[r2SCAN + spin-orbit coupling] NH4CsF2 (Pnma, No. 62), negative charge carriers (e⁻): Seebeck coefficient at 600 K (doping 1e+18 per cm³) = -499 μV/K, Seebeck coefficient at 600 K (doping 1e+19 per cm³) = -304 μV/K, Seebeck coefficient at 600 K (doping 1e+20 per cm³) = -130 μV/K
[HSE06 + spin-orbit coupling] Rb3SiF7 (P4/mbm, No. 127), holes (remark: The holes are so heavy that they may hop rather than move in bands, which the calculation assumes): Seebeck coefficient at 600 K (doping 1e+18 per cm³) = 872 μV/K, Seebeck coefficient at 600 K (doping 1e+19 per cm³) = 673 μV/K, Seebeck coefficient at 600 K (doping 1e+20 per cm³) = 475 μV/K, Seebeck coefficient at 600 K (doping 1e+21 per cm³) = 275 μV/K
[r2SCAN + spin-orbit coupling] Pt3Zn2O8 (C2/m, No. 12), negative charge carriers (e⁻): Seebeck coefficient at 600 K (doping 1e+18 per cm³) = -728 μV/K, Seebeck coefficient at 600 K (doping 1e+19 per cm³) = -530 μV/K, Seebeck coefficient at 600 K (doping 1e+20 per cm³) = -333 μV/K, Seebeck coefficient at 600 K (doping 1e+21 per cm³) = -145 μV/K
[HSE06 + spin-orbit coupling] Ba2LaInO5 (Cmc21), electrons: Seebeck coefficient at 600 K (doping 1e+18 per cm³) = -470 μV/K, Seebeck coefficient at 600 K (doping 1e+19 per cm³) = -275 μV/K, Seebeck coefficient at 600 K (doping 1e+20 per cm³) = -109 μV/K
[r2SCAN + spin-orbit coupling] Tl2C2O4 (P21/c, No. 14), negative charge carriers (e⁻): Seebeck coefficient at 600 K (doping 1e+18 per cm³) = -730 μV/K, Seebeck coefficient at 600 K (doping 1e+19 per cm³) = -532 μV/K, Seebeck coefficient at 600 K (doping 1e+20 per cm³) = -336 μV/K, Seebeck coefficient at 600 K (doping 1e+21 per cm³) = -150 μV/K
[HSE06 + spin-orbit coupling] InAlP2 (P-4m2), electrons: Seebeck coefficient at 600 K (doping 1e+18 per cm³) = -557 μV/K, Seebeck coefficient at 600 K (doping 1e+19 per cm³) = -363 μV/K, Seebeck coefficient at 600 K (doping 1e+20 per cm³) = -197 μV/K, Seebeck coefficient at 600 K (doping 1e+21 per cm³) = -79 μV/K
[r2SCAN + spin-orbit coupling] NaSbF6 (Fm-3m, No. 225), holes (remark: The holes are so heavy that they may hop rather than move in bands, which the calculation assumes): Seebeck coefficient at 600 K (doping 1e+18 per cm³) = 885 μV/K, Seebeck coefficient at 600 K (doping 1e+19 per cm³) = 687 μV/K, Seebeck coefficient at 600 K (doping 1e+20 per cm³) = 488 μV/K, Seebeck coefficient at 600 K (doping 1e+21 per cm³) = 289 μV/K
[r2SCAN + spin-orbit coupling] Bi2Se3 (P21/m, No. 11), negative charge carriers (e⁻) (remark: The undoped crystal's own electrons and holes change the coefficient by 10 μV/K or more up to 10¹⁸ per cm³ at 600 K and up to 10¹⁹ at 900 K, and the second set's often at heavier doping and lower temperature too. Those values hang on the gap, and on giving electrons and holes the same relaxation time. r2SCAN usually makes a gap too narrow. HSE06 gives these bands a gap of 0.62 eV): Seebeck coefficient at 600 K (doping 1e+18 per cm³) = -373 μV/K, Seebeck coefficient at 600 K (doping 1e+19 per cm³) = -303 μV/K, Seebeck coefficient at 600 K (doping 1e+20 per cm³) = -156 μV/K, Seebeck coefficient at 600 K (doping 1e+21 per cm³) = -33 μV/K
[HSE06 + spin-orbit coupling] TlBe2F5 (C2/c), holes: Seebeck coefficient at 600 K (doping 1e+18 per cm³) = 823 μV/K, Seebeck coefficient at 600 K (doping 1e+19 per cm³) = 624 μV/K, Seebeck coefficient at 600 K (doping 1e+20 per cm³) = 426 μV/K, Seebeck coefficient at 600 K (doping 1e+21 per cm³) = 226 μV/K
[r2SCAN + spin-orbit coupling] ThCN (C2/m, No. 12), negative charge carriers (e⁻): Seebeck coefficient at 600 K (doping 1e+18 per cm³) = -727 μV/K, Seebeck coefficient at 600 K (doping 1e+19 per cm³) = -529 μV/K, Seebeck coefficient at 600 K (doping 1e+20 per cm³) = -330 μV/K, Seebeck coefficient at 600 K (doping 1e+21 per cm³) = -132 μV/K
[r2SCAN + spin-orbit coupling] MgTi4P6O24 (R-3, No. 148), negative charge carriers (e⁻) (remark: The electrons are so heavy that they may hop rather than move in bands, which the calculation assumes): Seebeck coefficient at 600 K (doping 1e+18 per cm³) = -814 μV/K, Seebeck coefficient at 600 K (doping 1e+19 per cm³) = -615 μV/K, Seebeck coefficient at 600 K (doping 1e+20 per cm³) = -417 μV/K, Seebeck coefficient at 600 K (doping 1e+21 per cm³) = -218 μV/K
[r2SCAN + spin-orbit coupling] rock-salt PbTe (Fm-3m, No. 225), holes (remark: The undoped crystal's own electrons and holes change the coefficient by 10 μV/K or more up to 10¹⁸ per cm³ at 300 K, up to 10¹⁹ at 600 K and up to 10²⁰ at 900 K, and the second set's often at heavier doping and lower temperature too. Those values hang on the gap, and on giving electrons and holes the same relaxation time. r2SCAN usually makes a gap too narrow. HSE06 gives these bands a gap of 0.19 eV): Seebeck coefficient at 600 K (doping 1e+18 per cm³) = 21 μV/K, Seebeck coefficient at 600 K (doping 1e+19 per cm³) = 242 μV/K, Seebeck coefficient at 600 K (doping 1e+20 per cm³) = 229 μV/K, Seebeck coefficient at 600 K (doping 1e+21 per cm³) = 102 μV/K
[HSE06 + spin-orbit coupling] ZnCdSe2 (R3m, No. 160), holes: Seebeck coefficient at 600 K (doping 1e+18 per cm³) = 568 μV/K, Seebeck coefficient at 600 K (doping 1e+19 per cm³) = 374 μV/K, Seebeck coefficient at 600 K (doping 1e+20 per cm³) = 205 μV/K, Seebeck coefficient at 600 K (doping 1e+21 per cm³) = 82 μV/K
[HSE06 + spin-orbit coupling] SnMgCu2Te4 (I-4, No. 82), negative charge carriers (e⁻): Seebeck coefficient at 600 K (doping 1e+18 per cm³) = -469 μV/K, Seebeck coefficient at 600 K (doping 1e+19 per cm³) = -298 μV/K, Seebeck coefficient at 600 K (doping 1e+20 per cm³) = -134 μV/K, Seebeck coefficient at 600 K (doping 1e+21 per cm³) = -60 μV/K
[HSE06 + spin-orbit coupling] Zn2TeSe (R3m, No. 160), negative charge carriers (e⁻): Seebeck coefficient at 600 K (doping 1e+18 per cm³) = -336 μV/K, Seebeck coefficient at 600 K (doping 1e+19 per cm³) = -156 μV/K, Seebeck coefficient at 600 K (doping 1e+20 per cm³) = -49 μV/K
[r2SCAN + spin-orbit coupling] SnZnAg2S4 (I-4, No. 82), holes (remark: The undoped crystal's own electrons and holes change the coefficient by 10 μV/K or more up to 10¹⁸ per cm³ at 900 K, and the second set's often at heavier doping and lower temperature too. Those values hang on the gap, and on giving electrons and holes the same relaxation time. r2SCAN usually makes a gap too narrow. HSE06 gives these bands a gap of 1.63 eV): Seebeck coefficient at 600 K (doping 1e+18 per cm³) = 660 μV/K, Seebeck coefficient at 600 K (doping 1e+19 per cm³) = 463 μV/K, Seebeck coefficient at 600 K (doping 1e+20 per cm³) = 278 μV/K, Seebeck coefficient at 600 K (doping 1e+21 per cm³) = 128 μV/K